At the r2SCAN + SOC level, electrons in Lu6WO12 in R-3 (remark: The electrons are so heavy that they may hop rather than move in bands, which the calculation assumes) shows a Seebeck coefficient (1e+18 cm⁻³ doping, 600 K) of -768 μV K⁻¹, a Seebeck coefficient (1e+19 cm⁻³ doping, 600 K) of -570 μV K⁻¹, a Seebeck coefficient (1e+20 cm⁻³ doping, 600 K) of -370 μV K⁻¹ and a Seebeck coefficient (1e+21 cm⁻³ doping, 600 K) of -166 μV K⁻¹.